Simulation summary

HSE12 run on hexagonal ordered Lu2CS0.5Se0.5 (space group P-6m2) finished: unit cell volume (8 atoms) = 146.1 Å³
DFT (LDA) run on CuGaSe2 (space group P-4m2) finished: unit cell volume = 85.92 Å³, number of atoms in the cell = 4, volume per atom = 21.48 Å³
r2SCAN+D3(BJ) run on hexagonal HgO (space group P3121) finished: unit cell volume (6 atoms) = 97.33 Å³
GFN1-xTB (tight binding) run on GeSi11 (space group Cm) finished: unit cell volume = 532.0 Å³, number of formula units Z = 2
DFT-PBEsol run on trigonal ZnSe (space group P3m1) finished: unit cell volume = 357.8 Å³, number of atoms in the cell = 16, volume per atom = 22.36 Å³
DFT-r2SCAN run on BaPb2SnTe4 (space group P4/mmm) finished: unit cell volume (Z = 1) = 294.8 Å³, volume per atom = 36.85 Å³
DFT-PBE run on tetragonal NaAuF4 (space group I4/mcm) finished: unit cell volume = 360.6 Å³, number of atoms in the cell = 24, volume per atom = 15.03 Å³
DFT-PBEsol run on tetragonal CrIr2Rh (space group I4/mmm) finished: unit cell volume = 106.4 Å³, number of atoms in the cell = 8
MACE-MPA-0 (machine-learned potential) run on zinc-blende MgTe finished: unit cell volume = 273.2 Å³, number of atoms in the cell = 8
DFT-HSE06 run on monoclinic Ti12O23(O2) (space group Cm) finished: unit cell volume = 1703 Å³, number of atoms in the cell = 148, volume per atom = 11.51 Å³
HSE06+D3 run on NdTiTe3 (space group Pnma) finished: unit cell volume (20 atoms) = 517.2 Å³, volume per atom = 25.86 Å³
DFT-PBEsol run on hexagonal CrPd3Cu3 (space group P63/m) (remark: not the ground state) finished: unit cell volume = 184.1 Å³, number of atoms in the cell = 14